- MgGeN2 (I-42d): DFT-PBEsol conventional cell volume (16 atoms) 188.4 Å³, volume per atom 11.78 Å³
- monoclinic La₂MnZrO₆ (P2₁/c): r²SCAN+U unit-cell volume (20 atoms) 276.0 Å³
- In3GaNSb3 (Pm): DFT (r2SCAN) unit cell volume (Z = 1) 221.0 Å³, volume per atom 27.62 Å³
- Hf3V8Cr (P3m1): DFT (r2SCAN) cell volume (Z = 1) 193.1 Å³
- hexagonal LaHBr₂ (P6₃/mmc): rev-vdW-DF2 cell volume V (Z = 2) 202.1 Å³, volume per atom 25.26 Å³
- rhombohedral ordered Hg₀.₄Zn₀.₆O (R3m): SevenNet-l3i5 (machine-learned potential) volume of the conventional unit cell (hexagonal axes, 30 atoms) 436.3 Å³
- monoclinic Bi₄SeS₅ (Pm): PET-OMAD-S+D3(BJ) (machine-learned potential) unit cell volume 244.9 Å³, number of formula units Z 1
- C10H6O6 (C2/c): HSE06+D3 unit-cell volume 891.5 Å³, number of atoms in the cell 88, volume per atom 10.13 Å³
- trigonal LiYTe₂ (P3̄m1): DFT (r2SCAN) volume of the unit cell 114.9 Å³, number of atoms in the cell 4
- Hf4TiS6Se4 (P3m1): rVV10 unit cell volume 350.0 Å³, number of atoms in the cell 15
- Au3VSe3S (R3m): DFT-PBE unit cell volume (hexagonal axes) 655.7 Å³, number of atoms in the cell 24
- trigonal Bi₄SnTe₇ (P3̄m1): r²SCAN+rVV10 conventional cell volume (Z = 1) 413.3 Å³